Crystal & Space group & System & Functional & Result \\
\hline
tetragonal LaOF & #129 & holes in the valence band & r2SCAN + spin-orbit coupling & Seebeck coefficient at 900 K and a carrier concentration of 1e+18 cm⁻³ 862 μV/K; Seebeck coefficient at 900 K and a carrier concentration of 1e+19 cm⁻³ 664 μV/K; Seebeck coefficient at 900 K and a carrier concentration of 1e+20 cm⁻³ 466 μV/K; Seebeck coefficient at 900 K and a carrier concentration of 1e+21 cm⁻³ 267 μV/K \\
orthorhombic SmBr3 & #63 & - & r2SCAN+rVV10 and r2SCAN & phonon frequency ω of the mode with the highest Raman intensity 159 cm⁻¹; percentage of the total Raman spectral area in the strongest line 38; scattering efficiency of the strongest Raman-active phonon 160 ×10⁻⁹ per cm per sr; summed Raman efficiency ΣS_i (all peaks) 410 ×10⁻⁹ per cm per sr; isotropic average of the electronic dielectric tensor 4.19 \\